Compound  Space group  Functional  Result
Ta<sub>3</sub>Ag intermetallic  Pm-3m  PET-OMat-S (machine-learned potential)  cell volume 71.94 Å³; number of formula units Z 1; volume per atom 17.99 Å³
lithium calcium ruthenium oxide LiCa<sub>3</sub>RuO<sub>6</sub>  R-3c  r²SCAN  volume of the unit cell (hexagonal axes, Z = 6) 786.7 Å³; volume per atom 11.92 Å³
Hf<sub>3</sub>S<sub>2</sub>Se<sub>3</sub>Te  Cm  r2SCAN+D3(BJ)  unit-cell volume 460.5 Å³; number of formula units Z 2
VSiC<sub>2</sub>  R3m  vdW-DF-cx  unit-cell volume (hexagonal axes) 132.5 Å³; number of atoms in the cell 12
Y<sub>2</sub>Ni<sub>2</sub>Sn intermetallic  Immm  r²SCAN  conventional cell volume 198.4 Å³; number of atoms in the cell 10; volume per atom 19.84 Å³
Cu<sub>6</sub>ZnAl intermetallic  Fm-3m  r²SCAN  cell volume 384.6 Å³; number of atoms in the cell 32
fcc Y  Fm-3m  PET-MAD-S 1.6 (machine-learned potential)  cell volume V (4 atoms) 133.2 Å³; volume per atom 33.30 Å³
IrSbP  P2<sub>1</sub>/c  SevenNet-0 (machine-learned potential)  conventional cell volume (Z = 4) 230.7 Å³
Nb<sub>2</sub>Cr<sub>6</sub>Sn intermetallic  Immm  PET-OMat-S (machine-learned potential)  volume of the conventional unit cell 253.5 Å³; number of atoms in the cell 18
calcium platinum aluminum silicide CaPtAl<sub>4</sub>Si<sub>2</sub>  P4/mmm  r²SCAN  unit-cell volume (Z = 1) 144.9 Å³; volume per atom 18.11 Å³
thallium palladium fluoride TlPdF<sub>3</sub>  Pm-3m  PBEsol  unit-cell volume 76.94 Å³; number of atoms in the cell 5
CuC<sub>2</sub>N<sub>3</sub> (copper(I) dicyanamide)  Cmcm  rVV10  unit cell volume (Z = 4) 322.2 Å³
sulvanite-type copper tantalum telluride  -  r²SCAN  unit cell volume 211.8 Å³; number of atoms in the cell 8
lanthanum zirconium nitride La<sub>2</sub>Zr<sub>3</sub>N<sub>6</sub>  C2/m  HSE06  volume of the conventional unit cell (Z = 2) 335.1 Å³
SnTeO<sub>4</sub>  I4/mcm  r2SCAN+rVV10  conventional cell volume 286.1 Å³; number of formula units Z 4
CaCo2Sn2  I4/mmm  r²SCAN  volume of the unit cell (Z = 2) 197.8 Å³